DFT results

Compound	Symmetry	Method	Result
SnIrSSe3	Pm	r2SCAN+rVV10	volume of the conventional unit cell (6 atoms) 129.2 Å³
ordered PbS0.5Se0.25Te0.25	C2/m, No. 12	MACE-MPA-0 (machine-learned potential)	unit-cell volume (16 atoms) 480.0 Å³
W14TaMo	I-42m	DFT-LDA	unit cell volume (Z = 2) 503.1 Å³
Rb2NaInCl4	P2/m, No. 10	r2SCAN+SOC	unit cell volume (Z = 1) 253.8 Å³
cinnabar-type mercury(II) selenide	-	HSE06+D3	cell volume 163.1 Å³; number of formula units Z 3; volume per atom 27.19 Å³
Be3CdS3Se	R3m, No. 160	DFT (r2SCAN)	volume of the conventional unit cell (hexagonal axes, Z = 3) 419.4 Å³
FeIrN4	P21212, No. 18	hybrid DFT (HSE06)	unit cell volume (Z = 2) 98.51 Å³; volume per atom 8.209 Å³
ZrTi2AlB	P4/mmm, No. 123	HSEsol	unit cell volume (Z = 1) 81.76 Å³